Calculated properties

## YbH₂P₂O₇ (space group C2/c)
r2SCAN meta-GGA results
states at the Fermi level per eV per atom of its element (Yb 5d): 0.00
states at the Fermi level per eV per atom of its element (Yb 4f): 0.94
states at the Fermi level per eV per atom of its element (H 1s): 0.00
states at the Fermi level per eV per atom of its element (P 3p): 0.001
states at the Fermi level per eV per atom of its element (O 2p): 0.001